First-principles data

a-Zn$_{0.2}$Sn$_{0.2}$O$_{0.6}$, oxygen self-interstitial, mean of the individual site values | HSE06 (remark: this method failed its lab check; a learned potential made the glass) | U_eff (q = 0) 1.31 eV | U_eff (q = -1) -0.93 eV
a-Zr$_{0.3333}$O$_{0.6667}$, lead on the zirconium site, mean of the individual site values | HSE06 (remark: this method failed its lab check; a learned potential made the glass) | U_eff (q = -1) -0.60 eV
a-Zr$_{0.1667}$Si$_{0.1667}$O$_{0.6667}$, electrons trapped by the film itself, mean of the individual site values | HSE06 (remark: this method failed its lab check; a learned potential made the glass) | U_eff (q = -1) 0.18 eV
a-Si$_{0.4}$N$_{0.4}$O$_{0.2}$, selenium on the nitrogen site, mean of the individual site values | HSE06 (remark: this method failed its lab check in oxides; a learned potential made the glass) | U_eff (q = 0) -0.93 eV
a-Zr$_{0.1818}$Al$_{0.1818}$O$_{0.6364}$, cobalt interstitial, mean of the individual site values | HSE06 (remark: this method failed its lab check; a learned potential made the glass) | U_eff (q = +2) 2.30 eV | U_eff (q = +1) 1.00 eV